Calculated properties

crystal & space group & method & volume of the unit cell [Å³] & number of atoms in the cell \\
\hline
Pt9CdIn2 & P-3m1 & MS-PBEl & 190.1 & 12 \\